First-principles data

Formula; Symmetry; Theory; Result
WSn3S4Se4; R3m; SevenNet-l3i5 (machine-learned potential); "conventional cell volume (hexagonal axes) 933.4 Å³; number of formula units Z 3"
Au2CdSiTe4; I-42m; GGA-PBEsol; "conventional cell volume 482.8 Å³; number of atoms in the cell 16"
TeS; No. 1; PET-OMat-S+D3(BJ) (machine-learned potential); "conventional cell volume 158.6 Å³; number of atoms in the cell 6; volume per atom 26.43 Å³"
wollastonite-1A (calcium metasilicate); -; r²SCAN; "conventional cell volume 397.2 Å³; number of formula units Z 6"